Calculated properties

compound & symmetry & method & remark & magnetic moment [μB/formula unit] \\
\hline
Hf₂CrN₃ & C2/c & LDA & another spin order may be lower & 1.77 \\
CrTaTe₄ & C2/m & r²SCAN+rVV10 & - & 0.00 \\